Simulation summary

When the tantalum rhenium phosphide TaReP [Pnma] is calculated with PBEsol, the unit cell volume is 172.2 Å³, the number of atoms in the cell is 12 and the volume per atom is 14.35 Å³.
When FePdNi2 [P4/mmm] is calculated with PBEsol, the unit cell volume (4 atoms) is 47.43 Å³.
When Li3NbO4 [P-43m] is calculated with r2SCAN, the unit cell volume (8 atoms) is 90.48 Å³.
When ordered Cd0.5Zn0.5SnO3 [R3] is calculated with PBEsol, the unit cell volume (hexagonal axes) is 364.5 Å³, the number of atoms in the cell is 30 and the volume per atom is 12.15 Å³.
When KHI2 [I4/mcm] is calculated with r²SCAN+D3(BJ)-ATM, the unit cell volume is 540.0 Å³, the number of atoms in the cell is 16 and the volume per atom is 33.75 Å³.
When MnPt4CoNi3 [Imm2] is calculated with r2SCAN, the unit cell volume is 239.1 Å³, the number of formula units Z is 2 and the volume per atom is 13.29 Å³.
We ran HSE06 on Cd4SSe2Te [Cm] and found that its unit cell volume is 472.2 Å³ and its number of formula units Z is 2.
We ran r2SCAN on the copper niobium sulfide CuNbS2 [P63mc] and found that its unit cell volume (8 atoms) is 131.8 Å³ and its volume per atom is 16.47 Å³.
We ran OFR2 on rhombohedral S [R-3] and found that its unit cell volume (hexagonal axes, 18 atoms) is 426.2 Å³.
We ran r²SCAN+rVV10 on the calcium scandium oxide Ca2Sc2O5 [P4/mmm] and found that its unit cell volume is 121.5 Å³ and its number of atoms in the cell is 9.
We ran r2SCAN on Li4Ca3Si2N6 [C2/m] and found that its unit cell volume (30 atoms) is 333.0 Å³.
We ran SevenNet-l3i5 (machine-learned potential) on intermetallic Ta2Nb2Ru [I4/mmm] and found that its unit cell volume is 173.0 Å³ and its number of atoms in the cell is 10.
We ran r2SCAN on the europium nickel aluminum silicide EuNiAl4Si2 [P4/mmm] and found that its unit cell volume is 137.3 Å³ and its number of formula units Z is 1.
We ran SevenNet-0 (machine-learned potential) on intermetallic MnCo3 [Pm-3m] and found that its unit cell volume is 42.07 Å³ and its number of atoms in the cell is 4.
When BiRhRuO6 [P-31m] is calculated with r²SCAN+rVV10, the unit cell volume is 225.7 Å³ and the number of atoms in the cell is 18.
We ran HSE06 on the indium bromide InBr [Cmcm] and found that its unit cell volume (8 atoms) is 270.8 Å³.